DFT results

Y$_2$Ti$_2$O$_5$S$_2$ [I4/mmm, tetragonal] was studied in HSE06 with spin-orbit coupling, where its minimum direct gap minus fundamental gap from HSE06 with spin-orbit coupling equals 0.00 eV and its E$_g$(HSE06) − E$_g$(HSE06+SOC) equals 0.05 eV. HgAt [I4/mmm, tetragonal] was studied in HSE06 with spin-orbit coupling, where its minimum direct gap minus fundamental gap from HSE06 with spin-orbit coupling equals 0.31 eV and its E$_g$(HSE06) − E$_g$(HSE06+SOC) equals 0.47 eV. Within HSE06 with spin-orbit coupling, SnGeSe$_3$ [Cmc2$_1$, orthorhombic] is found to have a minimum direct gap minus fundamental gap from HSE06 with spin-orbit coupling of 0.13 eV and an E$_g$(HSE06) − E$_g$(HSE06+SOC) of 0.09 eV. CsAuF6 [R-3] was studied in HSE06 with spin-orbit coupling, where its minimum direct gap minus fundamental gap from HSE06 with spin-orbit coupling equals 0.10 eV and its E$_g$(HSE06) − E$_g$(HSE06+SOC) equals 0.13 eV. NaAsTe$_2$ [P2$_1$, monoclinic] was studied in HSE06 with spin-orbit coupling, where its minimum direct gap minus fundamental gap from HSE06 with spin-orbit coupling equals 0.17 eV and its E$_g$(HSE06) − E$_g$(HSE06+SOC) equals 0.19 eV. Within HSE06 with spin-orbit coupling, cubic InAs [F-43m, cubic] is found to have a minimum direct gap minus fundamental gap from HSE06 with spin-orbit coupling of 0.00 eV and an E$_g$(HSE06) − E$_g$(HSE06+SOC) of 0.13 eV. Within HSE06 with spin-orbit coupling, Ca$_5$Ge$_5$H$_2$Br$_{14}$ [P3m1, trigonal] is found to have a minimum direct gap minus fundamental gap from HSE06 with spin-orbit coupling of 0.00 eV and an E$_g$(HSE06) − E$_g$(HSE06+SOC) of 0.12 eV. Ba2RhIrN2 [P-3m1] was studied in HSE06 with spin-orbit coupling, where its minimum direct gap minus fundamental gap from HSE06 with spin-orbit coupling equals 0.00 eV and its E$_g$(HSE06) − E$_g$(HSE06+SOC) equals 0.13 eV. Within HSE06 with spin-orbit coupling, K$_2$CuAuCl$_6$ [I4/mmm, tetragonal] is found to have a minimum direct gap minus fundamental gap from HSE06 with spin-orbit coupling of 0.10 eV and an E$_g$(HSE06) − E$_g$(HSE06+SOC) of -0.05 eV. Within HSE06 with spin-orbit coupling, MgCu2SiTe4 [I-42m] is found to have a minimum direct gap minus fundamental gap from HSE06 with spin-orbit coupling of 0.08 eV and an E$_g$(HSE06) − E$_g$(HSE06+SOC) of 0.22 eV. Within HSE06 with spin-orbit coupling, MgMoTe$_2$Br$_2$ [P3m1, trigonal] is found to have a minimum direct gap minus fundamental gap from HSE06 with spin-orbit coupling of 0.00 eV and an E$_g$(HSE06) − E$_g$(HSE06+SOC) of 0.22 eV. Within HSE06 with spin-orbit coupling, LiAuS [Cmcm, orthorhombic] is found to have a minimum direct gap minus fundamental gap from HSE06 with spin-orbit coupling of 0.26 eV and an E$_g$(HSE06) − E$_g$(HSE06+SOC) of 0.10 eV.